Calculated properties

Ca2Pd3Si (R-3m) | r²SCAN | volume of the conventional unit cell (hexagonal axes) 327.1 Å³ | number of atoms in the cell 18
In13P11S3 (P3) | r²SCAN | volume of the conventional unit cell (Z = 1) 708.2 Å³ | volume per atom 26.23 Å³
SrLaAgSe3 (C2/m) | PET-OMAD-S (machine-learned potential) | volume of the conventional unit cell 654.2 Å³ | number of formula units Z 4 | volume per atom 27.26 Å³
BaMgSe2 (Cm) | GGA-PBEsol | volume of the conventional unit cell (Z = 2) 213.7 Å³
marcasite-type RuSb2 (Pnnm) | PET-OMat-S (machine-learned potential) | volume of the conventional unit cell 130.9 Å³ | number of atoms in the cell 6
B2 PdAl (Pm-3m) | HSEsol | volume of the conventional unit cell (Z = 1) 27.84 Å³ | volume per atom 13.92 Å³
C9H9NNaO7PS (P-1) | r2SCAN+rVV10 | volume of the conventional unit cell 608.4 Å³ | number of formula units Z 2
Ta2CoP (Amm2) | vdW-DF-cx | volume of the conventional unit cell 112.9 Å³ | number of atoms in the cell 8
Ta3NbS8 (P-3m1) | rVV10 | volume of the conventional unit cell 239.8 Å³ | number of formula units Z 1 | volume per atom 19.98 Å³
AgNiIn (I4mm) | RPBE | volume of the conventional unit cell (Z = 2) 103.7 Å³
Rh6CoCuGa8 (I4/mmm) | GGA-PBEsol | volume of the conventional unit cell 421.3 Å³ | number of formula units Z 2
RuRh3Al4 (Im-3m) | r²SCAN | volume of the conventional unit cell 210.7 Å³ | number of atoms in the cell 16